- Ba5SrS6 (C2/m, no. 12): r2SCAN+rVV10 field gradient Vzz (Sr) -0.149 ×10²¹ V/m², field gradient's asymmetry (Sr) 0.02, quadrupole coupling size (Sr) 1.10 MHz, highest NQR line (Sr) 0.183 MHz
- BiInMoO6 (P-31c): r2SCAN field gradient Vzz (Bi) -2.09 ×10²¹ V/m², field gradient's asymmetry (Bi) 0.00, quadrupole coupling size (Bi) 21.4 MHz, highest NQR line (Bi) 3.56 MHz, field gradient Vzz (In) 4.76 ×10²¹ V/m², field gradient's asymmetry (In) 0.00
- Ba3Rh(CN)3 (P63/m): r2SCAN field gradient Vzz (C) -5.33 ×10²¹ V/m², field gradient's asymmetry (C) 0.16, field gradient Vzz (N) -4.10 ×10²¹ V/m², field gradient's asymmetry (N) 0.72, quadrupole coupling size (N) 2.03 MHz, highest NQR line (N) 1.89 MHz
- SrAu5Zn2 (Immm, no. 71): r2SCAN field gradient Vzz (Sr) -3.59 ×10²¹ V/m², field gradient's asymmetry (Sr) 0.94, quadrupole coupling size (Sr) 26.5 MHz, highest NQR line (Sr) 4.08 MHz, field gradient Vzz (Zn) 5.27 ×10²¹ V/m², field gradient's asymmetry (Zn) 0.32
- C10H9Cl3IO4S4 (P-1, no. 2): r2SCAN+rVV10 field gradient Vzz (I) 130 ×10²¹ V/m², field gradient's asymmetry (I) 0.04, quadrupole coupling size (I) 2171 MHz, highest NQR line (I) 651 MHz
- Ag3ZnIn (P-1, no. 2): r2SCAN field gradient Vzz (Zn) 2.79 ×10²¹ V/m², field gradient's asymmetry (Zn) 0.33, quadrupole coupling size (Zn) 8.24 MHz, highest NQR line (Zn) 2.42 MHz, field gradient Vzz (In) -4.22 ×10²¹ V/m², field gradient's asymmetry (In) 0.86
- ZrNi2Pd (P4/mmm, no. 123): r2SCAN field gradient Vzz (Zr) 0.48 ×10²¹ V/m², field gradient's asymmetry (Zr) 0.00, quadrupole coupling size (Zr) 2.06 MHz, highest NQR line (Zr) 0.617 MHz, field gradient Vzz (Ni) -3.96 ×10²¹ V/m², field gradient's asymmetry (Ni) 0.67
- Mg(SH)I (P63mc, no. 186): r2SCAN+rVV10 field gradient Vzz (I) 2.47 ×10²¹ V/m², field gradient's asymmetry (I) 0.00, quadrupole coupling size (I) 41.1 MHz, highest NQR line (I) 12.3 MHz
- Y4CBiSb (Cmcm, no. 63): r2SCAN+rVV10 field gradient Vzz (Sb) -7.91 ×10²¹ V/m², field gradient's asymmetry (Sb) 0.03, quadrupole coupling size (Sb) 104 MHz, highest NQR line (Sb) 31.2 MHz
- K4LiCe3Se8 (R-3m, no. 166): r2SCAN+rVV10 field gradient Vzz (Li) 0.02 ×10²¹ V/m²
- YPd2Sn2 (I4/mmm, no. 139): r2SCAN field gradient Vzz (Sn) 8.56 ×10²¹ V/m², field gradient's asymmetry (Sn) 0.00
- BaCaPd4In2 (P-6m2): r2SCAN field gradient Vzz (Ba) -15.2 ×10²¹ V/m², field gradient's asymmetry (Ba) 0.00, quadrupole coupling size (Ba) 86.8 MHz, highest NQR line (Ba) 43.4 MHz, field gradient Vzz (Ca) -2.40 ×10²¹ V/m², field gradient's asymmetry (Ca) 0.00